Simulation summary

Task: estimate the MACE-MPA-0 (machine-learned potential) result for W3Zr3Ge2Si (P-62m).
Answer: C44 103.5 GPa, Poisson's ratio (Voigt–Reuss–Hill average) 0.286, longitudinal acoustic velocity (polycrystalline average) 5.338 km/s, S-wave velocity of the polycrystalline material 2.924 km/s and Debye temperature ΘD from the average sound velocity 376.0 K

Q: What does SevenNet-l3i5 (machine-learned potential) give for In2AsBi (I-42d)?
A: The C44 is 16.67 GPa, the Poisson's ratio (Voigt–Reuss–Hill average) is 0.365, the longitudinal acoustic velocity (polycrystalline average) is 3.244 km/s, the S-wave velocity of the polycrystalline material is 1.497 km/s and the Debye temperature ΘD from the average sound velocity is 154.1 K.